Simulation summary

According to rVV10, Ge2BiSbSe5 (R3m, rhombohedral) has a unit cell volume (hexagonal axes, 27 atoms) of 743.9 Å³ and a volume per atom of 27.55 Å³. At the HSE06 level, intermetallic ScHfMo4 (F-43m, cubic) shows a unit cell volume of 427.6 Å³ and a number of atoms in the cell of 24. At the r2SCAN level, neptunium iridium germanide (NpIr2Ge2) (P2_1/m, monoclinic) shows a unit cell volume of 180.8 Å³ and a number of atoms in the cell of 10. At the PET-OMAD-S (machine-learned potential) level, intermetallic Mo4Cu (P-1, triclinic) shows a unit cell volume of 73.48 Å³ and a number of formula units Z of 1. At the MACE-MPA-0 (machine-learned potential) level, aluminum gallium oxide (AlGa3O6) (Cm, monoclinic) shows a unit cell volume of 210.8 Å³, a number of formula units Z of 2 and a volume per atom of 10.54 Å³. At the LC-ωPBE level, Cd3BeS3Te (R3m) shows a unit cell volume (hexagonal axes, 24 atoms) of 563.3 Å³ and a volume per atom of 23.47 Å³. According to PBEsol, intermetallic NbCo2 (P6_3/mmc, hexagonal) has a unit cell volume (Z = 4) of 147.5 Å³ and a volume per atom of 12.29 Å³. At the PET-OMat-S (machine-learned potential) level, indium aluminum antimonide (InAl3Sb4) (Amm2, orthorhombic) shows a unit cell volume of 507.2 Å³ and a number of atoms in the cell of 16. At the HSE06 level, YMoN3 (Ama2) shows a unit cell volume (20 atoms) of 289.3 Å³. According to r2SCAN, vanadium nickel silicide (V2NiSi2) (C2/m, monoclinic) has a unit cell volume of 250.7 Å³, a number of formula units Z of 4 and a volume per atom of 12.54 Å³. At the PBE level, hafnium zirconium nitride (Hf3ZrN4) (R-3m, rhombohedral) shows a unit cell volume (hexagonal axes) of 282.7 Å³ and a number of formula units Z of 3. At the PBE level, chromium titanium sulfide (CrTiS2) (P-3m1, trigonal) shows a unit cell volume of 59.28 Å³ and a number of formula units Z of 1. At the r²SCAN+rVV10 level, Ta7Mo2Tl (P4/nmm) shows a unit cell volume of 363.8 Å³ and a number of formula units Z of 2. According to PET-MAD-S 1.6 (machine-learned potential), intermetallic Cu4Al3 (Immm, orthorhombic) has a unit cell volume of 179.9 Å³, a number of formula units Z of 2 and a volume per atom of 12.85 Å³. At the r2SCAN level, thallium indium fluoride (TlInF3) (I4/mmm, tetragonal) shows a unit cell volume (20 atoms) of 371.8 Å³. According to r2SCAN, Na2BeSi5O12 (C2, monoclinic) has a unit cell volume (Z = 2) of 392.0 Å³ and a volume per atom of 9.800 Å³. According to r2SCAN, intermetallic W3Al8 (C2/m, monoclinic) has a unit cell volume of 327.8 Å³ and a number of formula units Z of 2. At the vdW-DF3-opt2 level, intermetallic AuNi (Pm-3m, cubic) shows a unit cell volume (Z = 1) of 27.67 Å³. According to HSE06, CuCd2GaTe2S2 (C2, monoclinic) has a unit cell volume (Z = 2) of 423.2 Å³ and a volume per atom of 26.45 Å³. According to r2SCAN, BeCdGe2P4 (I-4, tetragonal) has a unit cell volume (16 atoms) of 318.1 Å³. According to r2SCAN, Na3BrI2 (I4/mmm, tetragonal) has a unit cell volume of 374.6 Å³ and a number of atoms in the cell of 12. At the r2SCAN level, intermetallic Mg4Ag (R-3m, rhombohedral) shows a unit cell volume (hexagonal axes) of 314.8 Å³, a number of atoms in the cell of 15 and a volume per atom of 20.99 Å³. At the r2SCAN level, hafnium vanadium oxide (HfVO4) (C2/m, monoclinic) shows a unit cell volume (24 atoms) of 311.0 Å³. According to PBE, potassium magnesium titanium selenide (K2MgTiSe4) (Fddd, orthorhombic) has a unit cell volume (64 atoms) of 2068 Å³. At the PBEsol level, Pb2SnF8 (C2/m) shows a unit cell volume of 365.1 Å³ and a number of formula units Z of 2. According to r2SCAN, Cu16Zn7FeSn8S32 (I-4, tetragonal) has a unit cell volume of 2536 Å³, a number of formula units Z of 2 and a volume per atom of 19.81 Å³. According to r2SCAN, intermetallic TaNbMoMn (F-43m, cubic) has a unit cell volume of 247.5 Å³, a number of formula units Z of 4 and a volume per atom of 15.47 Å³. At the r2SCAN level, barium niobium oxide (Ba3Nb16O23) (Cmmm, orthorhombic) shows a unit cell volume of 1091 Å³ and a number of formula units Z of 2. At the r2SCAN level, silver carbonate (Ag2CO3) (P2_1/m, monoclinic) shows a unit cell volume of 150.1 Å³ and a number of atoms in the cell of 12. According to PBEsol, nickel hafnium germanide (Ni2HfGe2) (I4/mmm, tetragonal) has a unit cell volume (10 atoms) of 142.6 Å³. At the r2SCAN level, ScPt (Cmcm) shows a unit cell volume of 148.6 Å³, a number of formula units Z of 4 and a volume per atom of 18.58 Å³. According to PBEsol, V3Cu (Pm-3n) has a unit cell volume (Z = 2) of 100.3 Å³.